- Th₇Ir₃ [P6₃mc, hexagonal]: r²SCAN formation energy -0.70 eV per atom
- NbSn₂ [P6₂22, hexagonal]: r²SCAN formation energy -0.08 eV per atom
- La₃Pd₄Ga₇ [Immm, orthorhombic]: r²SCAN formation energy -0.78 eV per atom
- LiAgGa₂S₄ [I4̄, tetragonal]: r²SCAN formation energy -0.91 eV per atom
- CaAu₂ [I4/mmm, tetragonal]: GGA-PBEsol formation energy -0.61 eV per atom
- ScBiSb₂ [R3̄m, rhombohedral]: r²SCAN+rVV10 formation energy -0.43 eV per atom
- RbTaMoO₆ [P1, triclinic]: r²SCAN formation energy -2.58 eV per atom
- Cs₄PbF₆ [R3̄c, rhombohedral]: GGA-PBEsol formation energy -2.58 eV per atom
- HfTaC₂ [P4/mmm, tetragonal]: PET-OMat-S (machine-learned potential) formation energy -0.85 eV per atom
- Cs₂NaYBr₆ [I4/m, tetragonal]: r²SCAN+rVV10 formation energy -2.11 eV per atom
- Ca₂PI [R3̄m, rhombohedral]: WC (remark: doubtful: it includes the strain energy of another functional's geometry) formation energy -1.53 eV per atom
- K₂Zn(CO₃)₂ [R3̄m, rhombohedral]: r²SCAN formation energy -1.75 eV per atom
- Be₂MnF₆ [C2/c, monoclinic]: r²SCAN+U+rVV10 formation energy -3.30 eV per atom
- Be [P63/mmc]: r²SCAN+rVV10 formation energy 0.03 eV per atom
- ordered Sc₀.₅Al₀.₅N [R3̄m, rhombohedral]: r²SCAN formation energy -1.72 eV per atom
- Be₄OF₆ [P4₂/nmc, tetragonal]: r²SCAN+rVV10 formation energy -3.38 eV per atom
- BaBi₂O₄ [C2/m, monoclinic]: r²SCAN+rVV10 formation energy -1.88 eV per atom
- LaNiH7 [P63/mmc]: r²SCAN formation energy -0.15 eV per atom
- SnP2Se3S3 [R3]: HSE06+D3 formation energy -0.28 eV per atom
- Cs₂NiO₂ [Immm, orthorhombic], treated as non-magnetic: r²SCAN+rVV10 formation energy -1.12 eV per atom
- TaSiC₂ [R3m, rhombohedral]: optB88-vdW (remark: doubtful: it includes the strain energy of another functional's geometry) formation energy 0.01 eV per atom
- CaWO4 [I41/a]: r²SCAN+U formation energy -2.81 eV per atom [measured: formation enthalpy -387 kcal/mol (298 K)]
- Sn₃S₂Se₃Te [Cm, monoclinic]: PET-OMAD-S (machine-learned potential) (remark: doubtful: it includes the strain energy of another functional's geometry) formation energy -0.31 eV per atom
- ordered Ge₀.₅Si₀.₅C [P4̄m2, tetragonal]: PBEsol+D3(BJ) formation energy 0.03 eV per atom